Computed values

| Formula | Space group | Method | Volume of the conventional unit cell (Z = 1) [Å³] |
|---|---|---|---|
| Be3HgTe4 | P-43m | PBEsol | 199.8 |